First-principles data

Formula  Symmetry  measured  Method  Result
tetragonal SnCaS2  No. 141  -  r2SCAN+rVV10  density 3.90 g/cm^3; ΔE vs. competing phases 62 meV/atom; E_coh per atom 4.38 eV per atom
GaAs (gallium monoarsenide)  -  density = 5.317 g/cm³ (zincblende, 300 K), cohesive energy = 3.26 eV per atom  r2SCAN+rVV10  density 5.34 g/cm^3; ΔE vs. competing phases -441 meV/atom; E_coh per atom 3.49 eV per atom
ZrOSe  P3m1  -  r2SCAN+D4  density 5.67 g/cm^3; ΔE vs. competing phases 225 meV/atom
tetragonal Ta5As4  No. 87  -  r2SCAN meta-GGA  density 12.00 g/cm^3; ΔE vs. competing phases -13 meV/atom; E_coh per atom 6.29 eV per atom; DOS(EF) 0.29 per eV per atom
tetragonal Sn2Pt13Co5  No. 123  -  GGA-PBE  density 16.89 g/cm^3; ΔE vs. competing phases 34 meV/atom; E_coh per atom 5.33 eV per atom; DOS(EF) 0.99 per eV per atom
tetragonal Cs2PtI6 (cesium hexaiodoplatinate(IV))  No. 107  -  r2SCAN+rVV10  density 5.58 g/cm^3; ΔE vs. competing phases 55 meV/atom; E_coh per atom 2.71 eV per atom
scheelite-type sodium technetate(VII)  No. 88  -  r2SCAN meta-GGA  density 3.74 g/cm^3; ΔE vs. competing phases -143 meV/atom; E_coh per atom 4.89 eV per atom
tetragonal Rh2HoSi2  No. 139  -  r2SCAN meta-GGA  density 8.81 g/cm^3; ΔE vs. competing phases -102 meV/atom; DOS(EF) 0.43 per eV per atom
K2Pb2O3  I213  density = 5.98 g/cm³ (cubic)  r2SCAN meta-GGA  density 5.95 g/cm^3; ΔE vs. competing phases -55 meV/atom; E_coh per atom 3.69 eV per atom
perovskite thulium chromite  -  -  r2SCAN+U  density 8.40 g/cm^3; ΔE vs. competing phases -43 meV/atom
monoclinic PtLi2S3  No. 12  -  r2SCAN meta-GGA  density 5.11 g/cm^3; ΔE vs. competing phases 47 meV/atom; E_coh per atom 3.88 eV per atom
orthorhombic TcVBC  No. 63  -  r2SCAN meta-GGA  density 7.53 g/cm^3; ΔE vs. competing phases 3 meV/atom; E_coh per atom 6.70 eV per atom; DOS(EF) 0.42 per eV per atom
tetragonal Ir2ThSi2  No. 139  -  r2SCAN meta-GGA  density 12.54 g/cm^3; ΔE vs. competing phases 171 meV/atom; E_coh per atom 6.90 eV per atom; DOS(EF) 0.50 per eV per atom
lithiated spinel lithium cobalt dioxide  -  LiCoO2 (layered rhombohedral, R-3m): density = 5.05 g/cm³  r2SCAN+U  density 5.13 g/cm^3; ΔE vs. competing phases -56 meV/atom
monoclinic SnRb4SeCl4  No. 12  -  r2SCAN+rVV10  density 3.34 g/cm^3; ΔE vs. competing phases 57 meV/atom; E_coh per atom 3.34 eV per atom
wurtzite zinc monoselenide  -  density = 5.26 g/cm³ (wurtzite, 300 K); ZnSe (F-43m): cohesive energy = 124.5 kcal/mol  r2SCAN+rVV10  density 5.34 g/cm^3; ΔE vs. competing phases -490 meV/atom; E_coh per atom 3.02 eV per atom